First-principles data

CaPdTe (space group F-43m) / r2SCAN+rVV10 / total magnetic moment per formula unit: 0.00 μ_B
Ni5Cu3 (space group Cmmm) / PBEsol / net magnetisation: 1.88 μB per formula unit